Simulation summary

r2SCAN with spin–orbit coupling gives holes in TlAgSe (#62) (remark: The undoped crystal's own electrons and holes change the coefficient by 10 μV/K or more up to 10¹⁸ per cm³ at 600 K and up to 10¹⁹ at 900 K, and the second set's often at heavier doping and lower temperature too. Those values, of which some even have their sign reversed, hang on the gap, and on giving electrons and holes the same relaxation time. r2SCAN usually makes a gap too narrow. HSE06 gives these bands a gap of 0.99 eV) a highest power factor over relaxation time (300 K) of 17 ×10¹⁰ W/(m K² s), a highest power factor over relaxation time (600 K) of 48 ×10¹⁰ W/(m K² s) and a highest power factor over relaxation time (900 K) of 77 ×10¹⁰ W/(m K² s).
r2SCAN predicts that Y3Cu4Si4 (#71) has a plasma frequency of 3.71 eV, a rms Fermi velocity of 4.72 ×10⁵ m/s, a resistivity times mean free path of 18.0 ×10⁻¹⁶ Ω m², a lowest plasma frequency of 3.13 eV, a highest plasma frequency of 4.08 eV and a resistivity times mean free path along best axis of 15.6 ×10⁻¹⁶ Ω m².
r2SCAN+rVV10 gives La5InTe8 (#82) a bulk over shear modulus of 1.93, a longitudinal sound speed of 3.57 km/s, a transverse sound speed of 1.98 km/s, a mean sound speed of 2.20 km/s, a Debye temperature of 205 K and a minimum lattice thermal conductivity of 0.41 W/(m K).
r2SCAN predicts that orthorhombic Li4SnS4 has an electron density of states mass of 2.1 m_e, an effective density of conduction states at 300 K of 7.7e+19 per cm³, a distance to the next conduction band of 0.00 eV, a hole mass of 1.2 m_e, a hole density of states mass of 1.6 m_e and an effective density of valence states at 300 K of 5e+19 per cm³.
r2SCAN+U predicts that Sr2CuWO6 (#139) has a mean Bader charge (Sr) of 1.66 e, a mean Bader charge (Cu) of 1.30 e, a mean Bader charge (W) of 3.17 e and a mean Bader charge (O) of -1.30 e.
r2SCAN+U, by a search for non-collinear orders predicts that spinel Cu2GeO4 has a net moment with spins free to turn of 0.00 μB per formula unit.
r2SCAN predicts that Rb3AuSi4 (#59) (at 300 K) has a lattice thermal conductivity within one 100 nm grain (a) of 0.46 W/(m K), a lattice thermal conductivity within one 100 nm grain (b) of 0.33 W/(m K) and a lattice thermal conductivity within one 100 nm grain (c) of 0.71 W/(m K).
r2SCAN with HSE06 band edges gives O vacancy in BaCa2Si3O9 (P-1) (site 2i at 0.23 0.6 0.88, in the growth that favours it most) (remark: further charges may be stable) a formation energy with Fermi level in mid gap of 1.09 eV.
r2SCAN+rVV10 predicts that NiAuTe (#8) has a volume of 17.9 Å³ per atom.
r2SCAN gives NbVAu2 (#123) (+0.75% biaxial strain in the (110) plane) a lowest optical phonon at the zone centre (negative if imaginary) of 74.45 cm⁻¹.
r2SCAN predicts that SrAl4O7 (C2/c) has an electronic permittivity by r2SCAN of 2.66.
r2SCAN gives AgIn6Sn2 (#12) an electrons per atom (filled shells, Ag 4d) of 9.7, a band centre from the Fermi level (filled shells, Ag 4d) of -5.36 eV, an electrons per atom (filled shells, In 5s) of 1.4, a band centre from the Fermi level (filled shells, In 5s) of -4.65 eV, an electrons per atom (filled shells, In 5p) of 1.7 and a band centre from the Fermi level (filled shells, In 5p) of -3.52 eV.
r2SCAN predicts that a Fe_Si center in BeAg2SiTe4 (#82) (1 in 4) has a lattice constant a of 6.221 Å, a lattice constant c of 11.60 Å, a mean distance from the doped site to its 4 nearest neighbours of 2.569 Å and a change in volume per atom of -0.082 %.
r2SCAN+rVV10 predicts that InSb3Se6 (P21/m) has an energy above hull of 12 meV/atom, a cohesive energy of 3.10 eV/atom, a density of 5.75 g/cm³ and a formation energy with spin-orbit coupling of -0.373 eV/atom.
HSE06+BSE predicts that PdPtSe2O6 (#2) (-2% uniaxial strain along [001]) has an energy of the lowest bright exciton of 2.359 eV.
r2SCAN gives Cu3VO6 (Cmc21) an energy above hull of 64 meV/atom, a cohesive energy of 4.63 eV/atom and a density of 4.50 g/cm³.